We ran r²SCAN+rVV10 on triclinic ZnFeAl2Te6 in P-1, no. 2 and found that its unit-cell volume is 1267 Å³ and its number of formula units Z is 4.
When MgCd2Sn2Se5 in R3m is calculated with vdW-DF, the unit-cell volume (hexagonal axes) is 794.5 Å³, the number of formula units Z is 3 and the volume per atom is 26.48 Å³.